Simulation summary

Within PBEsol, Cr5 Ir1 [P4/mmm, #123] ((001) in-plane biaxial strain of +3%) (remark: doubtful) is found to have an out-of-plane strain normal to (001) of -2.573 %.

ordered Sn0.5Ge0.25Si0.25 [P-4m2, #115] ((001) in-plane biaxial strain of -1.5%) was studied in r2SCAN, where its out-of-plane strain normal to (001) equals 1.232 %.

Ag1 Cl4 Cu3 [I-42m, #121] ((001) in-plane biaxial strain of +1.6%) was studied in HSE06, where its out-of-plane strain normal to (001) equals -2.656 %.